Computed values

crystal & symmetry & system & method & remark & result & expt. \\
\hline
tetragonal YSi2(001) on a L12 NbRh3(100) substrate & - & - & r²SCAN+rVV10 & - & work of separation 6.02 J/m²; shortest distance across 2.31 Å; contact potential -0.114 eV & - \\
TaHf2Se4Te2 & C2/m & nanosheet, 1 layer & rVV10 & - & cleavage energy 0.39 J/m2 & - \\
ZnCd4Te5 & R3m & Te_Cd defect, site 3a at 0 0 0.2, in the growth that favours it most & r²SCAN+rVV10 with HSE06 band edges & - & formation energy with Fermi level in mid gap 1.51 eV & - \\
zincblende boron phosphide & - & - & DFT-HSE06 & - & net moment 0.00 μB/atom & - \\
Ga6Y2Sr & P6/mmm & - & DFT-r2SCAN & - & resistivity times mean free path along worst axis 22.6 ×10⁻¹⁶ Ω m² & - \\
YAgK2Br6 & P2_1/c & - & r²SCAN+rVV10 shifted to the HSE06 gap & - & refractive index at 589 nm (at 20° from a) 1.87; refractive index at 589 nm (along b) 1.88; refractive index at 589 nm (at 53° from c) 1.88 & - \\
SrPtWO6 & P312 & - & DFT-r2SCAN & - & computed least direct gap with spin-orbit coupling 1.96 eV & - \\
CrBeKO3 & P2_1/m & - & r²SCAN+U & - & energy above hull 36 meV/atom; density 3.42 g/cm³ & - \\
In2Se3-tet on WSeS & - & - & r²SCAN+rVV10 & - & binding energy 14.7 meV/Å²; spacing 3.44 Å; interface dipole -0.0146 eV & - \\
P63/mmc Zr(0001) on Pna21 BiInO3(100) & - & - & r²SCAN+rVV10 & - & shortest distance across 1.98 Å; interface dipole -0.07 eV & - \\
CuZr6Se2 & P-62m & - & DFT-r2SCAN & - & mean Bader charge (Zr) 0.84 e; mean Bader charge (Cu) -1.73 e; mean Bader charge (Se) -1.64 e & - \\
VNbMg30O32 & P4/mmm & - & r²SCAN+U & - & electron density of states mass 0.25 m_e; effective density of conduction states at 300 K 3.2e+18 per cm³; distance to the next conduction band of its spin 0.97 eV; distance to the conduction bottom of the other spin 0.05 eV; hole density of states mass 21 m_e; effective density of valence states at 300 K 2.4e+21 per cm³ & - \\
NbV2WMo5 & Cmc21 & - & DFT-r2SCAN & - & electrons per atom (filled shells, Nb 4d) 4.3; band centre from the Fermi level (filled shells, Nb 4d) -2.16 eV; electrons per atom (filled shells, V 3d) 3.8; band centre from the Fermi level (filled shells, V 3d) -1.62 eV; electrons per atom (filled shells, W 5d) 4.9; band centre from the Fermi level (filled shells, W 5d) -2.55 eV & - \\
In2Bi2Te5 & P-3m1 & - & DFT-r2SCAN & - & spin polarisation of the current, negative for the minority spin 0.00 %; lowest plasma frequency of any direction 3.10 eV; highest plasma frequency of any direction 3.38 eV; resistivity times mean free path 27.5 10⁻¹⁶ Ω m²; resistivity times mean free path, along the best axis 26.2 10⁻¹⁶ Ω m²; resistivity times mean free path, along the worst axis 30.4 10⁻¹⁶ Ω m² & - \\
HfGaSi & Cmcm & - & DFT-r2SCAN & - & colour CIELAB (L*) 75; colour CIELAB (a*) 0.00; colour CIELAB (b*) -8; colour CIELAB (C*) 8 & - \\
C8H30N4O12P4 & P-1 & - & DFT-HSE06 & - & computed least direct gap 7.64 eV; computed band gap with spin-orbit coupling 7.64 eV & - \\
Tl3Ca2OsO6 & C2/m & - & DFT-r2SCAN & - & sizes of spin moments (with spin-orbit coupling, Os) 1.30 μB & - \\
Ga2V5ZrN2 & Amm2 & - & DFT-r2SCAN & - & lowest optical phonon at the zone centre (negative if imaginary) 95.02 cm⁻¹ & - \\
InRu5Y6 & Cmmm & - & DFT-r2SCAN & - & width of hyperbolic range 0.00 eV; mean interband ε2 from 800 to 2500 nm 46 & - \\
La4Pt4SbAs3 & Imm2 & - & DFT-HSE06 & - & volume 23.1 Å³/atom & - \\
C2H6CdCl2N10 & P2_1/c & - & r²SCAN+rVV10 & - & mean Bader charge (Cd) 1.25 e; mean Bader charge (C) 1.66 e; mean Bader charge (N) -0.63 e; mean Bader charge (H) 0.51 e; mean Bader charge (Cl) -0.68 e & - \\
SnInSc4N & Cmcm & - & DFT-r2SCAN & - & reflectance (450 nm) 42 %; reflectance (550 nm) 45 %; reflectance (633 nm) 47 %; reflectance (650 nm) 48 % & - \\
Ta2HfZnO8 & C2/c & - & DFT-HSE06 & - & computed band gap 5.69 eV & - \\
CuCa & P2_1/m & - & DFT-r2SCAN & - & volume 23.6 Å³/atom & - \\
SnFeRh2(101) slab & I4/mmm & terminated by half a layer of Fe, with Rh beneath & DFT-r2SCAN & - & outer atoms move out from slab middle (Fe) -0.25 Å & - \\
IrBiS3 & Pnma & - & r²SCAN+rVV10 & - & density 8.26 g/cm³; cohesive energy 4.37 eV/atom & - \\
Mn5NbSc2B2 & P4/mbm & - & r²SCAN with spin–orbit coupling & - & spin magnetisation 0.88 T & - \\
Np2UK2S6 & C2/m & - & r²SCAN+rVV10 & - & effective density of valence states at 300 K 6.1e+20 per cm³; distance to the next valence band of its spin 0.08 eV; distance to the valence top of the other spin 0.03 eV & - \\
Nb2Se9(1-10) slab & P-1 & Se-terminated, with Se and Se beneath & r²SCAN+rVV10 & - & surface energy 0.18 J/m2 & - \\
HZO (HfZrO4) & Pc & nearest-neighbor La_Hf–Al_Hf pair, an ordered alloy & DFT-r2SCAN & the host may rearrange around Al_Hf–La_Hf(+2); the host may rearrange around Al_Hf–La_Hf(+1) & transition level above valence band (+2/+1) -0.24 eV & - \\
BaYCuS3 & Cmcm & holes & r²SCAN with spin–orbit coupling & - & Seebeck coefficient at 300 K (doping 1e+18 per cm³) 514 μV/K; Seebeck coefficient at 300 K (doping 1e+19 per cm³) 319 μV/K; Seebeck coefficient at 300 K (doping 1e+20 per cm³) 156 μV/K; Seebeck coefficient at 300 K (doping 1e+21 per cm³) 72 μV/K & - \\
gadolinium hexaboride (GdB6) & Pm-3m & - & r²SCAN0 & - & lattice constant a 4.089 Å & a = 4.13 Å (CaB6 type (D21)) \\